At the PET-OMAD-S (machine-learned potential) level, tetragonal niobium zinc silicide Nb₄ZnSi (space group P4/mcc, #124) shows a conventional cell volume of 193.8 Å³ and a number of atoms in the cell of 12. At the PBE+U level, Cs2Bi2Fe2O7 (space group P-3m1) shows a conventional cell volume of 296.4 Å³, a number of formula units Z of 1 and a volume per atom of 22.80 Å³. At the rev-vdW-DF2 level, In3GaSe4 (space group Cm) shows a conventional cell volume of 457.5 Å³ and a number of atoms in the cell of 16. According to vdW-DF3-opt2, vacancy-ordered double perovskite K₂SnBr₆ (space group Fm3̄m, #225) has a conventional cell volume of 1152 Å³ and a number of formula units Z of 4. According to DFT (PBEsol), fcc Ir has a conventional cell volume of 56.15 Å³ and a number of atoms in the cell of 4. According to r2SCAN meta-GGA, WZnB (space group Cmcm) has a conventional cell volume (12 atoms) of 139.8 Å³. At the DFT (PBEsol) level, Cr2Ag2SbS6 (space group C2/m) shows a conventional cell volume (22 atoms) of 481.7 Å³. At the DFT (PBEsol) level, monoclinic Ag₂HgSiOSe₃ (space group Cm, #8) shows a conventional cell volume (Z = 2) of 367.5 Å³.